Calculated properties

γ-GaSe
functional: vdW-DF-cx
magnetic moment: 0.00 Bohr magnetons per atom